Computed values

crystal	space group	functional	remark	result
SnSe3	P-3m1	r2SCAN+rVV10	-	conventional cell volume (12 atoms) 309.4 Å³
Al2Fe2Si	P-3m1	mBEEF	-	volume of the conventional unit cell (Z = 1) 63.62 Å³
Ga3ScO6	Cm	PW91	-	cell volume V 232.6 Å³; number of formula units Z 2; volume per atom 11.63 Å³
Y4AgLi3Se8	P-3m1	mBEEF	-	conventional cell volume 380.8 Å³; number of atoms in the cell 16; volume per atom 23.80 Å³
SrCaLa2Au	P4/mmm	SG4	-	unit cell volume 199.7 Å³; number of formula units Z 1; volume per atom 39.93 Å³
Fe2CuNaS4	Pc	r²SCAN	-	volume of the conventional unit cell 321.6 Å³; number of atoms in the cell 16
AgCaSF	Ibam	r²SCAN	-	unit cell volume 552.6 Å³; number of formula units Z 8
Rh7V	Fm-3m	HSE	-	unit cell volume 427.3 Å³; number of atoms in the cell 32
Bi2Li2Rb3K	Pm	GGA-PBEsol	-	unit cell volume 313.6 Å³; number of formula units Z 1
Al2Ga2Cd3ZnCa2	C2	r²SCAN	-	conventional cell volume 429.4 Å³; number of formula units Z 2; volume per atom 21.47 Å³
LuTaN2O	Pmc21	AM05	-	cell volume 122.5 Å³; number of atoms in the cell 10; volume per atom 12.25 Å³
Ti2AuAl2	P4/mbm	r²SCAN	-	volume of the unit cell (Z = 2) 166.1 Å³
GaInV4N2	P-6m2	r²SCAN	-	cell volume 101.4 Å³; number of atoms in the cell 8; volume per atom 12.67 Å³
GaCd3Sr4	Pmm2	PET-MAD-S 1.6 (machine-learned potential)	-	unit cell volume (Z = 1) 276.2 Å³
MnCo3Fe4	P4/mmm	GGA-PBEsol	-	volume of the unit cell (Z = 1) 88.17 Å³
SrMg3Ga	Cmcm	HSE12s	-	volume of the unit cell (20 atoms) 542.9 Å³
TaTi2Ge2C2	R-3m	r²SCAN	-	volume of the conventional unit cell (hexagonal axes) 280.8 Å³; number of formula units Z 3
Cd6SiGeO2	Imm2	SevenNet-l3i5 (machine-learned potential)	-	conventional cell volume 383.0 Å³; number of formula units Z 2
In4N2PAs	I-42m	r2SCAN+D3(BJ)	-	volume of the unit cell 328.1 Å³; number of atoms in the cell 16; volume per atom 20.51 Å³
BaS2C2N2	C2/c	r²SCAN	-	unit cell volume 611.8 Å³; number of formula units Z 4
B4N2AsP	P1	PBE+D3(BJ)	doubtful: it relaxed to a cell whose proportions differ from the given one's by over 8%	conventional cell volume (8 atoms) 80.45 Å³
3R-MoS2	R3m	r2SCAN+rVV10	-	unit-cell volume (hexagonal axes) 162.3 Å³; number of formula units Z 3
HgZr5	P4/mmm	HSE	-	unit cell volume 136.9 Å³; number of atoms in the cell 6
Fe2GdSi2	I4/mmm	r²SCAN	doubtful	volume of the conventional unit cell 150.8 Å³; number of formula units Z 2
RhI3	C2/m	r2SCAN+rVV10	-	volume of the conventional unit cell (Z = 4) 520.8 Å³
Rh8Ge	I4/mmm	GGA-PBEsol	-	unit cell volume (Z = 2) 244.9 Å³
AuScGe	P63mc	TPSS	-	volume of the unit cell 111.8 Å³; number of formula units Z 2
TiCu3NaSe4	P-43m	GGA-PBEsol	-	unit cell volume 194.8 Å³; number of formula units Z 1; volume per atom 21.64 Å³
IrRhCu6	P-6m2	MACE-MPA-0 (machine-learned potential)	-	volume of the unit cell 101.2 Å³; number of formula units Z 1; volume per atom 12.65 Å³
CsCl-type LiPd	Pm-3m	PET-OMat-S (machine-learned potential)	-	conventional cell volume 26.81 Å³; number of atoms in the cell 2
Zn6Hg4Cd2Te3Se9	Fmm2	r²SCAN	-	unit cell volume 2622 Å³; number of formula units Z 4
KReClF5	I4mm	SevenNet-0 (machine-learned potential)	-	unit cell volume 408.9 Å³; number of atoms in the cell 16